Within r²SCAN, Y2RuPt3Si4 (P-4m2) is found to have an unscreened Drude plasma frequency ħω_p of 3.99 eV, a smallest eigenvalue of the unscreened plasma frequency tensor of 2.14 eV, a lowest-energy plasmon of 18.74 eV, a solar absorptivity of the opaque material of 47 %, a T_lum (film thickness 10 nm) of 29 % and a hyperbolic window width of 0.00 eV.

Within r²SCAN, ScRuIn3 (Pm-3m) is found to have an unscreened Drude plasma frequency ħω_p of 2.98 eV, a lowest-energy plasmon of 13.82 eV, a solar absorptivity of the opaque material of 47 %, a T_lum (film thickness 10 nm) of 25 % and an average interband ε₂ between 800 and 2500 nm of 26.

Within r²SCAN, IrRhMgGe (#216) is found to have an unscreened Drude plasma frequency ħω_p of 3.97 eV, a lowest-energy plasmon of 19.79 eV, a solar absorptivity of the opaque material of 47 %, a T_lum (film thickness 10 nm) of 25 % and an average interband ε₂ between 800 and 2500 nm of 27.

ZnCuLa2As2O2 (#115) was studied in r²SCAN, where its unscreened Drude plasma frequency ħω_p equals 2.63 eV, its smallest eigenvalue of the unscreened plasma frequency tensor equals 1.11 eV, its lowest-energy plasmon equals 1.37 eV, its transparency bandwidth above the plasmon resonance equals 0.94 eV, its solar absorptivity of the opaque material equals 67 % and its T_lum (film thickness 10 nm) equals 74 %.

FeCuP6 (C2/m) was studied in r²SCAN, where its unscreened Drude plasma frequency ħω_p equals 2.13 eV, its smallest eigenvalue of the unscreened plasma frequency tensor equals 1.57 eV, its solar absorptivity of the opaque material equals 53 %, its T_lum (film thickness 10 nm) equals 25 %, its hyperbolic window width equals 0.00 eV and its average interband ε₂ between 800 and 2500 nm equals 19.

RhMgSc (#62) was studied in r²SCAN, where its unscreened Drude plasma frequency ħω_p equals 3.90 eV, its smallest eigenvalue of the unscreened plasma frequency tensor equals 3.71 eV, its lowest-energy plasmon equals 11.71 eV, its quasi-static Q_LSPR (−ε_1/ε_2) at 633 nm equals 0.23, its solar absorptivity of the opaque material equals 39 % and its T_lum (film thickness 10 nm) equals 25 %.

PdIr2Mg3Y2La (#38) was studied in r²SCAN, where its unscreened Drude plasma frequency ħω_p equals 2.98 eV, its smallest eigenvalue of the unscreened plasma frequency tensor equals 2.57 eV, its lowest-energy plasmon equals 12.14 eV, its quasi-static Q_LSPR (−ε_1/ε_2) at 633 nm equals 0.19, its solar absorptivity of the opaque material equals 39 % and its T_lum (film thickness 10 nm) equals 25 %.

Within r²SCAN, TiZr2C3 (#164) is found to have an unscreened Drude plasma frequency ħω_p of 3.46 eV, a lowest-energy plasmon of 16.79 eV, a solar absorptivity of the opaque material of 51 %, a T_lum (film thickness 10 nm) of 30 %, a hyperbolic window width of 0.00 eV and an average interband ε₂ between 800 and 2500 nm of 26.